DFT results

With r2SCAN+rVV10, harmonic, at constant volume, we obtain for TmScRh2Te2 in P2_1/m a constant-volume heat capacity at 298 K (r2SCAN, harmonic approximation) of 144.0 J/(mol K).